Calculations on UNTe (P4/nmm, No. 129) with r²SCAN yield a ρ × λ (worst axis) of 110 ×10⁻¹⁶ Ω m² and a transport spin polarization of 98 %.
Calculations on K5(CN2)3 (Im-3m, No. 229) with r²SCAN yield a L* (CIELAB colour) of 29, a redness (a*) of -1, a b* of -4 and a CIELAB chroma C* of 4.
Calculations on non-crystalline Si0.8Sc0.2O1.34N0.38 with a learned potential yield a specific mass of 2.665 g/cm³, an atomic number density of 74.905 atoms/nm³ and a mean cationic coordination number of 4.273.
Calculations on double perovskite strontium magnesium molybdate (I4/m, No. 87) with r²SCAN yield an E above hull of 0.0 meV atom⁻¹, a cohesive energy E_c of 5.70 eV atom⁻¹ and a volumetric mass density of 5.29 g/cm³.
With GGA-PBEsol, we obtain for WC-type molybdenum mononitride (P-6m2, No. 187) a density of states N(E) averaged over approximately E_F ± 0.2 eV of 0.531 states/eV per atom and a ⟨v_F⟩ of 6.434 10⁵ m/s.
Calculations on face-centered cubic Pd(111)/tetragonal ZnF2(101) with r2SCAN+rVV10 (remark: this method failed a lab check: work of separation) yield a work of separation of 0.847 J/m^2.
With r²SCAN, we obtain for Cs4KHg3F12 (Im-3m) an occupation n_5p per Cs atom of 6.0, an E_F-referenced center of mass of the occupied Cs 5p partial DOS of -6.18 eV, an occupation n_3p per K atom of 6.0, an E_F-referenced center of mass of the occupied K 3p partial DOS of -10.89 eV, an occupation n_5d per Hg atom of 9.8 and an E_F-referenced center of mass of the occupied Hg 5d partial DOS of -4.64 eV.
With r2SCAN+SOC, we obtain for GeSiS4 (I-4, No. 82) a spin-splitting energy ΔE (VB) of 13 meV and a spin-splitting energy ΔE (CB) of 0.00 meV.
With r²SCAN, we obtain for Zn4Ga4Al3 (P-1, No. 2) an interband ε_2 at 3 eV of 10 and an interband ε_2 at 5 eV of 1.8.
With r²SCAN, we obtain for Ca2Ni4Sb3As (P-4m2, No. 115) a N_3d(E_F) of Ca in states/(eV·Ca atom) of 0.28, a N_3d(E_F) of Ni in states/(eV·Ni atom) of 0.62, a N_5s(E_F) of Sb in states/(eV·Sb atom) of 0.040, a N_5p(E_F) of Sb in states/(eV·Sb atom) of 0.41, a N_4s(E_F) of As in states/(eV·As atom) of 0.077 and a N_4p(E_F) of As in states/(eV·As atom) of 0.31.
With r2SCAN+rVV10, we obtain for RuAl(110) on ZrO2(111) (baddeleyite structure) an interfacial spacing d of 2.00 Å.
With r2SCAN+U+rVV10, we obtain for In2Cr3F8 (P-1) an occupation n_2p per F atom of 5.6 and an occupied F 2p band center relative to the valence band maximum of -6.14 eV.
With r2SCAN+rVV10, we obtain for ReHCl6 (P-1, No. 2) a modulus of the hydrogen nuclear quadrupole coupling e²Qq/h of 0.036 MHz and a highest ν_NQR(H) of 0.030 MHz.
Calculations on thallium triiodide (Pnma, No. 62) with r2SCAN+rVV10 yield a conduction-band density-of-states effective mass of 1.9 m_e, a conduction-band effective DOS at 300 K of 6.4e+19 per cm³, an energy separation to the next conduction band of 0.00 eV, a hole effective mass m_h* of 1.2 m_e, a hole density-of-states effective mass of 3.1 m_e and a valence band effective density of states N_v at 300 K of 1.3e+20 per cm³.
Calculations on Ba8AgIn2 (C2/m, No. 12) with r²SCAN yield a minimum Ba–In interatomic distance of 3.55 Å and a minimum Ba–Ag interatomic distance of 3.56 Å.
Calculations on CaPb3S4 (Cmmm) with r2SCAN+rVV10 yield a V_zz(Ca) of 0.21 ×10²¹ V/m², a Ca-site field-gradient asymmetry parameter of 0.60, a modulus of the calcium nuclear quadrupole coupling e²Qq/h of 0.212 MHz and a highest ν_NQR(Ca) of 0.044 MHz.
Calculations on ErCu2Si2 (I4/mmm, No. 139) with r²SCAN yield an interband ε_2 at 3 eV of 15 and an interband ε_2 at 5 eV of 9.8.
With Boltzmann equation in PET-MAD, on a structure that the potential relaxed and DFT didn't, we obtain for NaAgIn2Te4 (I-4) (temperature: 300) a directionally averaged lattice contribution to the thermal conductivity at 300 K (MLFF + BTE) of 0.72 W m-1 K-1, a highest principal lattice thermal conductivity at 300 K from the Peierls–Boltzmann equation with a machine-learned force field of 0.75 W m-1 K-1, a lattice thermal conductivity along the least conductive direction at 300 K (BTE, machine-learned potential) of 0.66 W m-1 K-1, a κ_ph anisotropy ratio (max/min, 300 K, MLFF + BTE) of 1.13, a κ_L,avg (300 K, isotopically pure, BTE, MLIP) of 0.72 W m-1 K-1 and a mean relative phonon linewidth at 300 K (BTE, machine-learning potential) of 4.39 %.
With HSE, we obtain for SrBi2FeO6 (R3, No. 146) a calculated minimum vertical gap between the valence and conduction bands of 1.20 eV.
With r²SCAN, we obtain for Sc3Al8Ge (Pmmm, No. 47) an electrical resistivity due to phonon scattering at 300 K in the direction of highest conductivity, calculated with r²SCAN of 11.20 μΩ·cm, a r2SCAN electrical resistivity anisotropy ratio (max/min) of 1.19, a ρ_ph(77 K) from Ziman's formula with r2SCAN of 1.27 μΩ·cm, a temperature coefficient of the phonon-limited resistivity at 300 K in r2SCAN of 0.393 % per K, a Drude relaxation time at 300 K (r2SCAN) of 14.5 fs and a plasma energy ħω_p (r2SCAN) of 5.24 eV.
With r2SCAN+rVV10, we obtain for ZrGeTe4 (Cmc2_1, No. 36) (600 K) a frequency at which the normalised accumulated lattice thermal conductivity reaches 50% of 36 cm^-1 and a frequency at which the normalised accumulated lattice thermal conductivity reaches 90% of 71 cm^-1.
Calculations on Sr3Al2O6 (I4/mmm) with DD-RSH-CAM with spin-orbit coupling yield a calculated E_gap of 5.33 eV. As measured, Sr3Al2O6 (Pa-3) has a band gap of 6.3 eV.
With r2SCAN+U, we obtain for Fr3WF8 (I-42m, No. 121) a conduction-band density-of-states effective mass of 2.0 m_e, a conduction-band effective DOS at 300 K of 6.9e+19 per cm³, an energy of the next same-spin conduction band above the lowest conduction band of 0.77 eV, an energy of the opposite-spin conduction band minimum above the CBM of 0.17 eV, a hole effective mass m_h* of 22 m_e and a hole density-of-states effective mass of 13 m_e.
With r2SCAN+U shifted to the HSE06 gap, we obtain for Cs2LiNiF6 (C2/m, No. 12) a direct absorption onset at α = 1 μm⁻¹ of 4.42 eV, a calculated energy difference ΔE (absorption onset minus band gap) of 1.40 eV, a direct absorption onset at α = 10 μm⁻¹ of 4.99 eV, an α at 589 nm (direct transitions only) of 0.00 per μm and an ideal solar cell efficiency for a 0.5 μm thick absorber with direct absorption only of 0.4 %.
Calculations on holes in La2ScRhO6 (P2_1/c, No. 14) with HSE06+SOC yield a thermopower S with 1e+18 carriers/cm³ at 600 K of 771 μV/K, a thermopower S with 1e+19 carriers/cm³ at 600 K of 573 μV/K, a thermopower S with 1e+20 carriers/cm³ at 600 K of 376 μV/K and a thermopower S with 1e+21 carriers/cm³ at 600 K of 189 μV/K.
Calculations on Ti2VSi2Ge (Cmmm, No. 65) with GGA-PBEsol yield a bulk modulus of 148 GPa.
Calculations on C18H12Br2S4 (P21/c) with r2SCAN+rVV10 yield an E above hull of 194 meV atom⁻¹, a cohesive energy E_c of 4.99 eV atom⁻¹ and a volumetric mass density of 1.92 g/cm³.
Calculations on Zr2TaGe2 (P4/mbm, No. 127) with r²SCAN yield a N(E_F) of 0.35 per eV per atom.
Calculations on the (100) surface of Sc6Ni5 (Immm, No. 71) (spin-restricted) with r²SCAN yield an E_vac − E_F of 3.55 eV.
With PBEsol+DMFT, we obtain for VCrPt6 (P4/mmm, No. 123) (biaxial ε_∥ = -0.75%, (001) plane) a largest lasting magnetic moment of any d shell in the paramagnetic regime of 3.879 μ_B and a largest equal-time local magnetic moment of any d shell of 4.041 μ_B.
With r2SCAN+rVV10, we obtain for CuTe2Br (P2_1/c, No. 14) a hole effective mass along a direction 3° from [10−1] of 1.2 m_e, an effective hole mass parallel to b of 1.4 m_e and a hole effective mass along a direction 21° from [101] of 2.4 m_e.
With r²SCAN, we obtain for GaOF (P4_12_12, No. 92) (300 K) a median heat-carrier speed in the most thermally conductive direction of 3.1 km/s and a median phonon lifetime (heat-carrying modes, κ_max direction) of 8.4 ps.